{"formula": "MnCoFe2B4", "sg": "Pm, monoclinic", "xc": "DFT-PBEsol", "unit-cell volume [Å³]": 62.24, "number of formula units Z": 1}
{"formula": "AgCu2InS4", "sg": "I-42m", "xc": "BEEF-vdW", "unit-cell volume [Å³]": 346.1, "number of formula units Z": 2}
{"formula": "Ir5Mo4Mg", "sg": "P4/mmm, tetragonal", "xc": "DFT-r2SCAN", "unit cell volume (Z = 1) [Å³]": 147.9}
{"formula": "Ag8Rh", "sg": "I4/mmm, tetragonal", "xc": "DFT-PBEsol", "unit cell volume [Å³]": 292.4, "number of formula units Z": 2}
{"formula": "SbGaO2S", "sg": "P4mm, tetragonal", "xc": "DFT-r2SCAN", "volume of the unit cell (5 atoms) [Å³]": 77.55}
{"formula": "K2O2", "sg": "Cmce", "xc": "optB88-vdW", "unit cell volume (Z = 4) [Å³]": 300.8}
{"formula": "Cs3Ga2N2H5F8", "sg": "P1, triclinic", "xc": "DFT-HSE06", "cell volume V [Å³]": 337.4, "number of formula units Z": 1}
{"formula": "SnCa3Se4", "sg": "P4/mmm, tetragonal", "xc": "DFT-HSE06", "unit cell volume (Z = 1) [Å³]": 213.0}
{"formula": "PtTa", "sg": "P4/mmm, tetragonal", "xc": "EAM (force field)", "remark": "doubtful: it relaxed to a cell whose proportions differ from the given one's by over 8%", "cell volume [Å³]": 33.16, "number of atoms in the cell": 2}
{"formula": "chalcopyrite magnesium germanium diarsenide", "xc": "DFT (LDA)", "cell volume (Z = 4) [Å³]": 390.2}
{"formula": "SnGe", "sg": "P3m1, trigonal", "xc": "DFT (LDA)", "volume of the unit cell [Å³]": 222.0, "number of atoms in the cell": 8}
{"formula": "Ga3Zn2Mg3", "sg": "Pmmm, orthorhombic", "xc": "DFT-r2SCAN", "cell volume [Å³]": 139.4, "number of formula units Z": 1, "volume per atom [Å³]": 17.43}